When Rb4HCl2Br (P2/m) is calculated with DFT (PBEsol), the volume of the conventional unit cell is 279.0 Å³ and the number of formula units Z is 1. We ran DFT (PBEsol) on MgBe2N2 (P-3m1) and found that its volume of the unit cell is 37.87 Å³, its number of atoms in the cell is 5 and its volume per atom is 7.575 Å³. When Ga3NP2 (Imm2) is calculated with MACE-MPA-0 (machine-learned potential), the volume of the conventional unit cell is 209.6 Å³, the number of atoms in the cell is 12 and the volume per atom is 17.47 Å³. We ran r2SCAN+U on Sr4CuFe3O12 (Im-3m) and found that its unit cell volume (Z = 2) is 456.0 Å³ and its volume per atom is 11.40 Å³. We ran r2SCAN meta-GGA on LiPN2 (I-42d) and found that its unit cell volume is 148.6 Å³, its number of formula units Z is 4 and its volume per atom is 9.290 Å³. We ran SevenNet-0 (machine-learned potential) on LaSc2FeO6 (R32) and found that its volume of the conventional unit cell (hexagonal axes, 30 atoms) is 384.1 Å³. When Sn2S3Se (Pm) is calculated with PET-OMat-S+D3(BJ) (machine-learned potential), the volume of the unit cell is 281.8 Å³ and the number of formula units Z is 2. When U2Mn3FeGe4 (C2) is calculated with r2SCAN meta-GGA, the unit cell volume is 359.4 Å³ and the number of atoms in the cell is 20. When Y6CrIn2N3 (C2/m) is calculated with HSE06 hybrid DFT, the unit cell volume (24 atoms) is 502.4 Å³ and the volume per atom is 20.93 Å³. When Nb4RuIrCo6 (P2/m) is calculated with r2SCAN meta-GGA, the conventional cell volume (Z = 1) is 158.8 Å³. We ran r2SCAN meta-GGA on Ti2Rh2MgZn (C2/m) and found that its cell volume V (12 atoms) is 186.0 Å³. We ran r2SCAN meta-GGA on ScZn5 (P6/mmm) and found that its unit cell volume (Z = 1) is 93.66 Å³. When NaSbS2 (Cc) is calculated with r2SCAN+rVV10, the unit cell volume (Z = 4) is 392.3 Å³ and the volume per atom is 24.52 Å³. When K3SbSeS3 (R3c) is calculated with r2SCAN meta-GGA, the cell volume (hexagonal axes) is 1457 Å³ and the number of formula units Z is 6. We ran DFT (PBEsol) on YOs2Si2 (I4/mmm) and found that its cell volume is 164.0 Å³, its number of formula units Z is 2 and its volume per atom is 16.40 Å³. When La2AgCuSi2 (P-6m2) is calculated with SCAN, the volume of the unit cell (Z = 1) is 134.2 Å³. When Ti2HfZrRh12 (I4/mmm) is calculated with PET-OMat-S (machine-learned potential), the unit cell volume (32 atoms) is 474.3 Å³. When Cr2Pd6Cu (Fmmm) is calculated with r2SCAN meta-GGA, the volume of the unit cell (Z = 4) is 515.5 Å³ and the volume per atom is 14.32 Å³. When CoNi3Cu2Sn2 (Fmmm) is calculated with SevenNet-0 (machine-learned potential), the volume of the conventional unit cell is 425.0 Å³ and the number of atoms in the cell is 32. We ran r2SCAN meta-GGA on MgReN3 (Cc) and found that its unit-cell volume is 344.6 Å³, its number of atoms in the cell is 20 and its volume per atom is 17.23 Å³. We ran SevenNet-l3i5 (machine-learned potential) on NaAg3TiTe4 (P-43m) and found that its cell volume (Z = 1) is 293.5 Å³. We ran r2SCAN meta-GGA on Li9NSe3 (Pm-3m) and found that its volume of the unit cell (Z = 1) is 183.2 Å³. We ran HSE06 hybrid DFT on TiIr2In (I4/mmm) and found that its unit-cell volume is 124.2 Å³ and its number of atoms in the cell is 8. We ran r2SCAN meta-GGA on CaIn2O4 (Fd-3m) and found that its unit-cell volume is 799.2 Å³, its number of atoms in the cell is 56 and its volume per atom is 14.27 Å³. We ran r2SCAN meta-GGA on Ti2SnO5 (Cmcm) and found that its cell volume V is 544.0 Å³ and its number of formula units Z is 4. When PtMo2O8 (P-3) is calculated with HSE06 hybrid DFT, the unit cell volume (Z = 1) is 180.0 Å³. When Pd2PtTe3Se3 (R3) is calculated with TM, the volume of the unit cell (hexagonal axes, Z = 3) is 590.8 Å³ and the volume per atom is 21.88 Å³. We ran DFT-LDA on BaAgZn2Ga (Imm2) and found that its unit cell volume (Z = 2) is 208.3 Å³ and its volume per atom is 20.83 Å³. When Sn2HfGeN4 (Cm) is calculated with r2SCAN+D3(BJ), the cell volume (16 atoms) is 242.6 Å³ and the volume per atom is 15.16 Å³. We ran r2SCAN+D4 on LiSb4Te4 (P-3m1) and found that its conventional cell volume is 271.1 Å³ and its number of formula units Z is 1. We ran SCAN on AlSb and found that its conventional cell volume is 235.2 Å³ and its number of formula units Z is 4. When Cr2AlTaSe6 (R3) is calculated with DFT (PBEsol), the volume of the unit cell (hexagonal axes, 30 atoms) is 587.0 Å³ and the volume per atom is 19.57 Å³.